First-principles data

## ordered NaCdAs0.5P0.5 (space group No. 115)
DFT-PBEsol results
crystal density: 4.728 g/cm3
mean nearest-neighbor separation: 2.767 Å
average distance d_avg from As to the 8 nearest atoms: 2.798 Å
average distance d_avg from P to the 8 nearest atoms: 2.762 Å

## SrWN3 (space group No. 1)
DFT-r2SCAN results
crystal density: 7.25 g/cm3
formation energy with respect to competing phases: 53 meV atom⁻¹
E_coh: 5.64 eV/atom

## Ti8Cu3Te (space group No. 12)
HSE06+D3 results
crystal density: 6.43 g/cm3
formation energy with respect to competing phases: 40 meV atom⁻¹

## KCuTe2Se2 (space group P212121)
DFT-r2SCAN results
crystal density: 4.79 g/cm3
formation energy with respect to competing phases: 34 meV atom⁻¹
E_coh: 2.84 eV/atom

## amorphous Mg50Si50 oxide
r2SCAN+rVV10 results
remark: a learned potential made the glass
mass per unit volume: 2.738 g/cm3
elastic modulus: 90.1 GPa
mean coordination of the cations: 4.40
average bond length d_avg: 1.846 Å
energy of formation from the elements: -2.98 eV/atom

## ordered CdPbSe0.5Te1.5 (space group No. 38)
DFT-r2SCAN results
crystal density: 5.801 g/cm3
mean nearest-neighbor separation: 2.847 Å
a-axis lattice constant: 4.820 Å
length of lattice vector b: 9.311 Å
c-axis length: 14.04 Å
Pb-site bond length averaged over the 4 nearest neighbours: 3.094 Å

## Ni3Rh5 (space group No. 123)
DFT-PBEsol results
crystal density: 11.56 g/cm3
mean nearest-neighbor separation: 2.554 Å
a-axis lattice constant: 2.641 Å
c-axis length: 14.22 Å
Ni-site bond length averaged over the 12 nearest neighbours: 2.583 Å

## Ti3NbAs5 (space group C2/m)
r2SCAN+rVV10 results
crystal density: 5.98 g/cm3
formation energy with respect to competing phases: 114 meV atom⁻¹
E_coh: 4.91 eV/atom
total DOS at the Fermi energy: 0.34 per eV per atom

## Hf2AgN (space group No. 63)
DFT-HSE06 results
crystal density: 12.61 g/cm3
formation energy with respect to competing phases: 30 meV atom⁻¹

## MgBeTe2 (space group No. 156)
r2SCAN+rVV10 results
crystal density: 4.72 g/cm3
formation energy with respect to competing phases: 156 meV atom⁻¹
E_coh: 3.27 eV/atom

## glassy La0.39Ti0.37Si0.24O1.805
r2SCAN+rVV10 results
remark: a learned potential made the glass
mass per unit volume: 4.672 g/cm3
elastic modulus: 89.647 GPa
mean coordination of the cations: 5.888
average bond length d_avg: 2.172 Å
energy of formation from the elements: -3.463 eV/atom

## glassy Ge0.43Si0.19Te0.38
r2SCAN+rVV10 results
remark: a learned potential made the glass
volumetric mass density: 4.95 g/cm3

## Ti2CuSb3 (space group P-4m2)
DFT-r2SCAN results
crystal density: 7.35 g/cm3
formation energy with respect to competing phases: 71 meV atom⁻¹
E_coh: 3.81 eV/atom
total DOS at the Fermi energy: 0.61 per eV per atom

## Pb3SO4I2 (space group No. 38)
DFT-r2SCAN results
crystal density: 7.398 g/cm3
mean nearest-neighbor separation: 2.304 Å
a-axis lattice constant: 5.560 Å
length of lattice vector b: 5.607 Å
c-axis length: 13.99 Å
S-site bond length averaged over the 4 nearest neighbours: 1.743 Å

## RuSb7As24Te48 (space group No. 8)
r2SCAN+rVV10 results
crystal density: 5.97 g/cm3
formation energy with respect to competing phases: 39 meV atom⁻¹
E_coh: 2.76 eV/atom
total DOS at the Fermi energy: 0.16 per eV per atom

## ScGeTe (space group P4/nmm)
r2SCAN+rVV10 results
crystal density: 6.18 g/cm3
E_coh: 4.49 eV/atom
total DOS at the Fermi energy: 0.46 per eV per atom

## SrV2O4 (space group No. 59)
DFT-r2SCAN results
crystal density: 4.75 g/cm3
formation energy with respect to competing phases: 6 meV atom⁻¹
E_coh: 6.03 eV/atom

## BaTa2Nb2O6 (space group No. 123)
DFT-r2SCAN results
crystal density: 9.05 g/cm3
formation energy with respect to competing phases: 10 meV atom⁻¹
E_coh: 7.03 eV/atom
total DOS at the Fermi energy: 0.18 per eV per atom

## GaNb4Se4S4 (space group F-43m)
DFT-r2SCAN results
crystal density: 5.27 g/cm3

## WRe4OsC3 (space group P-6m2)
DFT-r2SCAN results
crystal density: 18.42 g/cm3
formation energy with respect to competing phases: 27 meV atom⁻¹
E_coh: 7.76 eV/atom
total DOS at the Fermi energy: 0.27 per eV per atom

## AlNb2GaSb2 (space group P-4m2)
DFT-r2SCAN results
crystal density: 7.493 g/cm3
mean nearest-neighbor separation: 2.769 Å
a-axis lattice constant: 3.730 Å
c-axis length: 8.381 Å
Al-site bond length averaged over the 8 nearest neighbours: 2.739 Å

## CaGe4O9 (space group No. 150)
DFT-r2SCAN results
crystal density: 4.60 g/cm3
formation energy with respect to competing phases: 54 meV atom⁻¹
E_coh: 5.11 eV/atom
expt.: CaGe4O9 (hexagonal): density = 4.61 g/cm³

## Y5Bi4Se (space group R-3m)
r2SCAN+rVV10 results
crystal density: 7.63 g/cm3
formation energy with respect to competing phases: 13 meV atom⁻¹
E_coh: 4.77 eV/atom
total DOS at the Fermi energy: 0.21 per eV per atom

## glassy Ge0.05Sb0.34Se0.56S0.05
r2SCAN+rVV10 results
remark: a learned potential made the glass
volumetric mass density: 4.97 g/cm3

## Ta8Ga (space group No. 139)
DFT-r2SCAN results
crystal density: 15.78 g/cm3
mean nearest-neighbor separation: 2.832 Å
a-axis lattice constant: 9.644 Å
c-axis length: 3.433 Å
Ga-site bond length averaged over the 8 nearest neighbours: 2.827 Å

## CuPdOSe (space group No. 129)
DFT-r2SCAN results
crystal density: 7.15 g/cm3

## Sr2GeS4 (space group P21)
DFT-r2SCAN results
crystal density: 3.49 g/cm3
E_coh: 4.39 eV/atom
expt.: Sr2GeS4 (monoclinic, P21/m): density = 3.56 g/cm³ (calculated from X-ray cell)

## SrZr(BO3)2 (space group No. 148)
DFT-r2SCAN results
crystal density: 4.02 g/cm3
formation energy with respect to competing phases: -7 meV atom⁻¹
E_coh: 6.84 eV/atom

## TiNbMn3Fe (space group No. 186)
DFT-r2SCAN results
crystal density: 7.41 g/cm3
E_coh: 4.31 eV/atom
total DOS at the Fermi energy: 0.84 per eV per atom

## ScIn5O4 (space group No. 166)
DFT-r2SCAN results
crystal density: 6.45 g/cm3
formation energy with respect to competing phases: 52 meV atom⁻¹
E_coh: 4.42 eV/atom
total DOS at the Fermi energy: 0.16 per eV per atom

## MnFe14Al (space group Cmmm)
DFT-r2SCAN results
crystal density: 7.50 g/cm3

## BiInO3 (space group Pna21)
DFT-r2SCAN results
crystal density: 8.73 g/cm3
formation energy with respect to competing phases: 29 meV atom⁻¹
E_coh: 4.18 eV/atom